DFT results

## GeO6Ti2 (C222, orthorhombic)
AM05 results
unit cell volume (18 atoms): 338.0 Å³

## F6InTl (P3, trigonal)
HSE06 results
unit cell volume (Z = 3): 400.1 Å³
volume per atom: 16.67 Å³